Compound  System  Method  Remark  Highest principal lattice thermal conductivity at 200 K from the Peierls–Boltzmann equation with the HSE06 hybrid functional [W/m·K]  Average isotopically pure lattice thermal conductivity at 200 K (BTE, HSE06) [W/m·K]  Lattice thermal conductivity along the a axis at 200 K from the Boltzmann transport equation with HSE06 [W/m·K]  κL along b at 200 K (BTE, HSE06) [W/m·K]  Lattice part of the thermal conductivity parallel to c at 200 K (Boltzmann transport theory, HSE06 hybrid DFT) [W/m·K]
alpha-copper molybdate  temperature: 200  HSE06  without scattering by spins  2.25  1.51  2.24  1.31  1.17